DFT-r2SCAN run on CaYAl3O7 [P21] finished: bulk modulus K = 123 GPa
DFT-r2SCAN run on YMg3Zn [P21/m] finished: intensity reflection coefficient at 450 nm = 61 %, intensity reflection coefficient at 550 nm = 64 %, intensity reflection coefficient at 633 nm = 63 %, intensity reflection coefficient at 650 nm = 63 %
DFT (LDA) run on CsTlO2 [R-3m] finished: VRH shear modulus G = 30.79 GPa, Hill-averaged Young's modulus = 82.94 GPa, C11 = 140.5 GPa, C12 = 86.37 GPa, C13 = 52.64 GPa
DFT-r2SCAN run on Sc6Co2In [Immm] finished: elastic modulus c11 = 119 GPa, elastic modulus c12 = 44.3 GPa, elastic modulus c13 = 53.0 GPa, elastic modulus c22 = 119 GPa, elastic modulus c23 = 52.5 GPa, elastic modulus c33 = 129 GPa
DFT-r2SCAN run on K3LiSi4 [Pnma], (010) surface, ending in half a plane of Li over K finished: surface relaxation Δz of the outer Li atoms (relative to the slab center, outward positive) = -0.21 Å
r2SCAN+rVV10 run on Mo (111) on a Bi (0001) substrate finished: work of interfacial separation = 2.35 J m-2, shortest nearest-neighbour distance across the interface = 2.89 Å, Φ(Mo) − Φ(Bi) = -0.120 eV
DFT-HSE06 run on AgAuBr2F3 [P-1] finished: calculated minimum direct band gap = 1.55 eV, calculated SOC-corrected band gap = 1.45 eV
QSGW with the vertex run on 2H-MoSe2, using the r2SCAN-rVV10 relaxed structure finished: calculated band-gap energy = 1.33 eV [experiment: band gap 1.1 eV (2H, indirect)]
DFT-r2SCAN run on rhombohedral CsPbF3 finished: basal-plane hole effective mass = 0.71 m_e, mh* along c = 0.74 m_e
DFT-r2SCAN run on LaAlSi2 [P-3m1] (remark: without LO-TO splitting) finished: top zone-centre optical mode = 378 cm-1
DFT-r2SCAN run on Zn9O8F2 [P-4m2] finished: ρ_calc = 5.53 g cm⁻³, energy above the lowest-energy combination of other phases = 38 meV atom⁻¹, energy of cohesion = 3.74 eV/atom
r2SCAN+rVV10 run on CuMnTe4 [P2/m] finished: Te 5p electron count per atom (filled states) = 4.3, DOS-weighted average of E − EF over occupied Te 5p states = -3.20 eV
r2SCAN+rVV10 run on ordered Cs0.5Rb1.5AgSb [Pm] finished: V/N = 37.9 Å3/atom
r2SCAN+rVV10 run on NiIn2Se4 [P1] finished: maximum phonon wavenumber = 253 cm-1, highest LO phonon frequency at Γ = 253 cm-1, arithmetic mean of the phonon frequencies = 142 cm-1, equivalent Debye temperature for the first phonon frequency moment = 272 K, widest gap in the phonon density of states = 27 cm-1, vibrational energy at 0 K = 26.4 meV atom⁻¹
r2SCAN with HSE06 band edges run on Mg6GeO8 [Fm-3m], Li on Mg's site, in the growth that favours it most (remark: further charges may be stable) finished: ΔEf(q = 0) with the Fermi energy at the VBM = 1.57 eV, ΔEf(q = -1) with the Fermi energy at the VBM = 3.25 eV
r2SCAN+rVV10 run on R-3m As(0001) on P-4m2 AlGaAs2(100) [zincblende (110)] (remark: this method failed a lab check: work of separation) finished: work of interfacial separation = 0.36 J m-2
r2SCAN+rVV10 run on CrAsSe3 [Pnma], temp. 300 K finished: median group velocity of heat-carrying phonons along the direction of lowest thermal conductivity = 1.3 km s⁻¹, median relaxation time of heat-carrying phonons along the lowest-κ direction = 32 ps
r2SCAN with spin–orbit coupling run on Cu2TeSe3 [Cc] (remark: The undoped crystal's own electrons and holes change the coefficient by 10 μV/K or more up to 10¹⁹ per cm³ at 600 K and up to 10²⁰ at 900 K, and the second set's often at heavier doping and lower temperature too. Those values hang on the gap, and on giving electrons and holes the same relaxation time. r2SCAN usually makes a gap too narrow. HSE06 gives these bands a gap of 0.97 eV) finished: undoped thermopower at 300 K with ∇T along the direction of best electrical conduction = -85 uV/K, undoped thermopower at 600 K with ∇T along the direction of best electrical conduction = -39 uV/K, undoped thermopower at 900 K with ∇T along the direction of best electrical conduction = -4 uV/K, undoped Seebeck coefficient along the second-best conducting direction at 300 K = -304 uV/K, undoped Seebeck coefficient along the second-best conducting direction at 600 K = -76 uV/K, undoped Seebeck coefficient along the second-best conducting direction at 900 K = 17 uV/K
PET-OMat-S (machine-learned potential) run on Y6Ni6AlGa2 [Immm] finished: V/N = 18.7 Å3/atom
DFT-r2SCAN run on EuAu2Ge2 [I4/mmm] finished: Eu 5d electron count per atom (filled states) = 1.7, DOS-weighted average of E − EF over occupied Eu 5d states = -3.50 eV, Eu 4f electron count per atom (filled states) = 6.8, DOS-weighted average of E − EF over occupied Eu 4f states = -0.36 eV, Au 5d electron count per atom (filled states) = 9.6, DOS-weighted average of E − EF over occupied Au 5d states = -5.09 eV
DFT-r2SCAN run on CaPtGaSn [Cmc21] finished: Ga NQCC (absolute value) = 31.1 MHz, maximum gallium nuclear quadrupole resonance (NQR) frequency = 15.5 MHz, Vzz(Sn) = 8.06 ×10²¹ V/m², quadrupole asymmetry parameter for tin = 0.37
r2SCAN+rVV10 run on defect chalcopyrite CdIn2Te4 [I-4] finished: calculated minimum direct band gap = 1.34 eV [experiment: smallest direct gap 1.25 eV]
r2SCAN with HSE06 band edges run on KLiYF5 [P21/c], interstitial yttrium (Y(i)) (remark: further charges may be stable) finished: E(+/2+) - E_VBM = 6.87 eV, E_CBM - E(+/2+) = 2.69 eV, E(0/+) - E_VBM = 8.03 eV, E_CBM - E(0/+) = 1.54 eV
DFT-r2SCAN run on Sc6Mg2N(110) surface [Fm-3m], terminated by 2 Sc over Sc2Mg2N finished: specific surface energy = 1.50 J m-2